First-principles data

## AsPdTe (P2_13, no. 198)
r²SCAN results
ΔHf: -0.31 eV per atom